MgRb₂GeSe₄ [C2] / r2SCAN+rVV10 / total magnetic moment: 0.00 μB/formula unit
lithium copper chloride (LiCuCl₂) [I-42d] / PBE / total magnetic moment: 0.00 μB/formula unit
Ti3P [I-4] / r²SCAN / total magnetic moment: 0.00 μB/formula unit
yttrium silicide (Y₈Si) [P2₁/c] / r²SCAN (remark: the magnetic order is undecided) / total magnetic moment: 4.58 μB/formula unit